DFT-r2SCAN predicts that tetragonal BaFe2PAs (#107) (+0.75% [100] uniaxial strain) has a lowest optical phonon at the zone centre (negative if imaginary) of 95.30 cm⁻¹.

DFT-PBEsol predicts that hexagonal NaO (#189) has a lowest optical phonon at the zone centre (negative if imaginary) of 147.1 cm⁻¹, a mean lattice thermal conductivity at 300 K of 3.831 W/(m K), a lattice thermal conductivity across the c axis at 300 K of 3.849 W/(m K), a lattice thermal conductivity along the c axis at 300 K of 3.794 W/(m K) and a mean lattice thermal conductivity at 300 K with a single isotope of each element of 3.831 W/(m K).

r2SCAN+rVV10 gives monoclinic Sn3Se2I2 (#12) (in the unit cell of Sn3S2I2) a lowest optical phonon at the zone centre (negative if imaginary) of 46.13 cm⁻¹.

DFT-PBEsol gives cubic BaSrAuBi (#216) a lowest optical phonon at the zone centre (negative if imaginary) of 35.45 cm⁻¹ and a birefringence (extraordinary less ordinary index) of 0.000.

DFT-HSE06 predicts that TaZnGaSi (I-4m2) has a lowest optical phonon at the zone centre (negative if imaginary) of 70.30 cm⁻¹.

Stillinger-Weber (force field) predicts that trigonal ordered Cd0.625Hg0.375S (#156) (-3% equibiaxial strain in (0001)) has a lowest optical phonon at the zone centre (negative if imaginary) of 26.54 cm⁻¹.

PET-MAD-S 1.6 (machine-learned potential) gives cubic LiZrCu4 (#216) (sheared by +3% between the [110] and [001] axes) a lowest optical phonon at the zone centre (negative if imaginary) of 117.9 cm⁻¹.

DFT-r2SCAN predicts that triclinic CsRbHOCl (#1) (+1.5% equibiaxial strain in (001)) has a lowest optical phonon at the zone centre (negative if imaginary) of 30.86 cm⁻¹.